Within MACE-MPA-0 (machine-learned potential), Na2TlNbO4 (space group I-42m) (remark: doubtful: it relaxed to a cell whose proportions differ from the given one's by over 8%) is found to have a formation energy from the elements of -2.1 eV/atom.